Calculated properties

At the r²SCAN+rVV10 level, Sn5 Te4 [P-31m, #162] shows a volume of the conventional unit cell of 554.4 Å³ and a number of atoms in the cell of 18. According to r²SCAN, ReMo2WB8 [Pm] has a unit cell volume of 108.9 Å³, a number of formula units Z of 1 and a volume per atom of 9.074 Å³. According to PET-OMAD-S (machine-learned potential), Al2 Ga1 In1 Sb4 [Amm2, #38] has a unit cell volume of 484.1 Å³ and a number of formula units Z of 2. According to r²SCAN, Sr2CuAu4Zn3 [P-4m2] has a cell volume V of 209.5 Å³ and a number of atoms in the cell of 10. At the r²SCAN level, B4 Cr2 Mo1 [Immm, #71] shows a cell volume V of 122.1 Å³, a number of formula units Z of 2 and a volume per atom of 8.720 Å³. At the PBE+D3 level, Ba1 Ho2 O5 Zn1 [Pnma, #62] shows a cell volume (Z = 4) of 492.1 Å³ and a volume per atom of 13.67 Å³. According to MACE-MPA-0 (machine-learned potential), O1 Rb1 [P-62m, #189] has a conventional cell volume (12 atoms) of 271.2 Å³. At the r²SCAN level, Ni4Be3Si [R-3m] shows a conventional cell volume (hexagonal axes) of 222.7 Å³ and a number of formula units Z of 3. At the PBE+D3(BJ) level, Mo2V2S7Se [Pm] shows a unit-cell volume (12 atoms) of 205.8 Å³. According to r²SCAN, In1 Rb1 Te2 [I4/mcm, #140] has a volume of the conventional unit cell (16 atoms) of 599.0 Å³. At the MACE-MPA-0 (machine-learned potential) level, Ba1 Ca1 Ge2 Zn2 [P-3m1, #164] shows a cell volume of 147.3 Å³, a number of formula units Z of 1 and a volume per atom of 24.55 Å³. According to MEAM (force field), Co2 Mn1 [Cmcm, #63] has a unit cell volume of 135.0 Å³ and a number of formula units Z of 4. According to vdW-DF-cx, WAlSe4 [Cmmm] has a volume of the unit cell (Z = 2) of 264.8 Å³. At the PBE+D3(BJ) level, Ca2O [R-3m] shows a conventional cell volume (hexagonal axes, 9 atoms) of 188.2 Å³. According to r²SCAN+rVV10, B2 O11 Si4 [C2/m, #12] has a cell volume V (68 atoms) of 1291 Å³. At the r²SCAN level, Ag2 Al1 Au2 [I4/mmm, #139] shows a unit-cell volume (Z = 2) of 168.2 Å³.